First-principles data

## MgHgZn2Se4 [I-42m], Al on Mg's site
r²SCAN+rVV10 with HSE06 band edges results
(+/0) defect level above the top of the valence band: 1.96 eV
(+/0) defect level below the bottom of the conduction band: 0.02 eV